Compound, Space group, Theory, Exfoliation energy per unit area [meV/Å^2], Exfoliation energy per atom [meV per atom], Monolayer DOS at E_F [per eV per atom], Work function of the layer [eV], Monolayer total magnetic moment [μB per formula unit]
Co2Te, Cmcm, r2SCAN+rVV10, 27.5, 61, 0.65, 4.58, 3.14